Calculated properties

Sr2NiZnN (strontium nickel zinc nitride) (P4/mmm) by MACE-MPA-0 (machine-learned potential) -> cell volume per atom 21.6 Å³/atom
CaMoO3 (calcium molybdenum oxide) (C2/c) by r2SCAN+U -> ΔE_hull 31 meV atom⁻¹, ρ_calc 5.02 g cm⁻³ [expt.: CaMoO3 (perovskite type, Pnma): density = 5.171 g/cm³ (X-ray cell volume)]